C16H18BrNO4 in P2_1; r²SCAN+rVV10; unit cell volume: 774.4 Å³; number of atoms in the cell: 80
HfV2SnS8 in P2/m; BEEF-vdW (remark: doubtful: it relaxed to a cell whose proportions differ from the given one's by over 8%); unit cell volume (Z = 1): 266.8 Å³